Ca2NBr (R-3m); r2SCAN; N quadrupolar coupling constant C_Q (absolute value): 0.480 MHz; highest zero-field quadrupole resonance frequency of the N nuclei: 0.360 MHz; EFG tensor eigenvalue V_zz for Br: 9.85 ×10²¹ V/m²; bromine electric field gradient (EFG) asymmetry parameter: 0.00; Br quadrupolar coupling constant C_Q (absolute value): 73.5 MHz; highest zero-field quadrupole resonance frequency of the Br nuclei: 36.8 MHz
tetragonal HoRu2P2 (I4/mmm, tetragonal); r2SCAN; reflectance (λ = 450 nm): 40 %; reflectance (λ = 550 nm): 45 %; reflectance (λ = 633 nm): 47 %; reflectance (λ = 650 nm): 47 %